DFT results

Sr-Ir-Sn compound Sr2Ir2Sn [C2/c]; r2SCAN; elastic constant (C44) 32.8 GPa; elastic constant (C55) 41.0 GPa; elastic constant (C66) 44.8 GPa; elastic constant (C15) -17.7 GPa; elastic constant (C25) -3.7 GPa; elastic constant (C35) -5.5 GPa
I-42d AgAlTe2(110) on F-43m CdSe(110); r²SCAN+rVV10 with dielectric-dependent hybrid r²SCAN band edges (remark: not checked against measurements); valence offset (film less substrate) 0.82 eV; conduction offset (film less substrate) 1.35 eV
CrW3S8 [P-6m2], at 300 K; r²SCAN+rVV10; cubic forces at classical thermal displacements percent of harmonic 12; four phonon percent of heat carrying phonons scattering 4; tunnelling percent of conductivity 0.00
Sc-Pd-Zn-Al compound ScPdZnAl [F-43m]; r2SCAN; electrons per atom (filled shells, Al 3p) 2.9; band centre from the Fermi level (filled shells, Al 3p) -3.01 eV